Compound & Space group & Functional & Result \\
\hline
tetragonal Ba1 O5 Pd1 Y2 & P4/mbm & DFT (r2SCAN) & 5p orbital population per Ba atom (occupied states) 5.9; occupied Ba 5p band center relative to the valence band maximum -11.47 eV; 4d orbital population per Y atom (occupied states) 1.2; occupied Y 4d band center relative to the valence band maximum -3.01 eV; 4d orbital population per Pd atom (occupied states) 8.6; occupied Pd 4d band center relative to the valence band maximum -2.46 eV \\
orthorhombic P3 Y1 Zr2 & Immm & DFT (r2SCAN) & 4d orbital population per Y atom (occupied states) 2.2; 4d orbital population per Zr atom (occupied states) 3.0; centre of gravity of the occupied Zr 4d states with respect to the Fermi energy -3.43 eV; 3p orbital population per P atom (occupied states) 3.9; centre of gravity of the occupied P 3p states with respect to the Fermi energy -3.75 eV \\
C20H20Br4I2N4 & P-1 & r²SCAN+rVV10 & 5p orbital population per I atom (occupied states) 4.8; occupied I 5p band center relative to the valence band maximum -2.15 eV; 4p orbital population per Br atom (occupied states) 5.0; occupied Br 4p band center relative to the valence band maximum -3.21 eV \\
rhombohedral Ga6 Ge1 In12 & R$\bar{3}$ & DFT (r2SCAN) & 4p orbital population per Ga atom (occupied states) 1.9; centre of gravity of the occupied Ga 4p states with respect to the Fermi energy -3.74 eV; 4s orbital population per Ge atom (occupied states) 1.5; centre of gravity of the occupied Ge 4s states with respect to the Fermi energy -7.66 eV; 4p orbital population per Ge atom (occupied states) 2.4; centre of gravity of the occupied Ge 4p states with respect to the Fermi energy -4.31 eV \\
tetragonal Cl5 K2 Ni1 & I4mm & r²SCAN+U+rVV10 & 3p orbital population per K atom (occupied states) 6.0; occupied K 3p band center relative to the valence band maximum -11.88 eV; 3d orbital population per Ni atom (occupied states) 8.3; occupied Ni 3d band center relative to the valence band maximum -3.42 eV; 3p orbital population per Cl atom (occupied states) 5.5; occupied Cl 3p band center relative to the valence band maximum -1.90 eV \\
monoclinic Ba1 Cl5 K1 Mn1 & C2/c & r²SCAN+U+rVV10 & 3p orbital population per K atom (occupied states) 6.0; occupied K 3p band center relative to the valence band maximum -11.69 eV; 5p orbital population per Ba atom (occupied states) 6.0; occupied Ba 5p band center relative to the valence band maximum -10.73 eV; 3d orbital population per Mn atom (occupied states) 5.2; occupied Mn 3d band center relative to the valence band maximum -2.25 eV \\
orthorhombic Cs2 Mo3 O12 Th1 & Pnnm & DFT (r2SCAN) & 4d orbital population per Mo atom (occupied states) 3.4; occupied Mo 4d band center relative to the valence band maximum -3.39 eV; 2p orbital population per O atom (occupied states) 4.7; occupied O 2p band center relative to the valence band maximum -1.73 eV \\
tetragonal Ba1 O6 Ta4 & P4/mmm & DFT (r2SCAN) & 5p orbital population per Ba atom (occupied states) 5.9; centre of gravity of the occupied Ba 5p states with respect to the Fermi energy -13.92 eV; 5d orbital population per Ta atom (occupied states) 3.3; centre of gravity of the occupied Ta 5d states with respect to the Fermi energy -3.98 eV; 2p orbital population per O atom (occupied states) 4.9; centre of gravity of the occupied O 2p states with respect to the Fermi energy -6.40 eV \\